{"formula": "calcium cadmium copper oxide CaCdCu4O6", "sg": "Pmm2", "xc": "BEEF-vdW", "unit cell volume (Z = 1) [Å³]": 154.5}
{"formula": "Sm2CN2O2", "sg": "P-3m1", "xc": "PET-OMat-S (machine-learned potential)", "unit cell volume [Å³]": 106.7, "number of formula units Z": 1, "volume per atom [Å³]": 15.24}
{"formula": "magnesium manganese iron oxide Mg6MnFeO8", "sg": "P4/mmm", "xc": "r²SCAN+U", "conventional cell volume [Å³]": 155.5, "number of formula units Z": 1}
{"formula": "Ta2Nb2MoWP6", "sg": "Amm2", "xc": "PBEsol", "unit cell volume [Å³]": 361.4, "number of formula units Z": 2, "volume per atom [Å³]": 15.06}
{"formula": "ThCo3Si2", "sg": "P6/mmm", "xc": "r2SCAN", "conventional cell volume (Z = 1) [Å³]": 84.66, "volume per atom [Å³]": 14.11}
{"formula": "titanium tantalum telluride TiTa2Te4", "sg": "C2/m", "xc": "PET-OMat-S (machine-learned potential)", "cell volume (Z = 2) [Å³]": 338.1, "volume per atom [Å³]": 24.15}
{"formula": "intermetallic La4Mg2PdZn3", "sg": "Immm", "xc": "r2SCAN", "unit cell volume [Å³]": 1058, "number of atoms in the cell": 40, "volume per atom [Å³]": 26.45}
{"formula": "barium titanium arsenide BaTiAs2", "sg": "Cmcm", "xc": "SCAN+rVV10", "conventional cell volume (16 atoms) [Å³]": 416.9, "volume per atom [Å³]": 26.06}